Calculated properties

r2SCAN+U gives Cr(PO4)F in C2/c (T = 300 K) a frequency at which the normalised accumulated lattice thermal conductivity for 100 nm crystallites reaches 50% of 110 cm-1 and a frequency at which the normalised accumulated lattice thermal conductivity for 100 nm crystallites reaches 90% of 333 cm-1.